Simulation summary

[r2SCAN+rVV10] CdZnSe2 (Cm): bulk modulus = 60 GPa
[r2SCAN] CoIr2Ge4 (C2/m): bulk modulus = 136 GPa
[r2SCAN] Ca2HfTiO6 (P21/c): bulk modulus = 180 GPa
[r2SCAN] Zr6CoAl2 (P-62m): bulk modulus = 110 GPa
[PBEsol] antiperovskite Sr3NSb (Pm-3m): bulk modulus = 50 GPa
[r2SCAN+rVV10] Tm5S7 (C2/m): bulk modulus = 66 GPa
[PET-OMat-S (machine-learned potential)] Mn2CoNiSi2 (P21/c), 2 + 2 superlattice: bulk modulus = 156 GPa
[AM05] Ba2SrS3 (P-3m1): bulk modulus = 46 GPa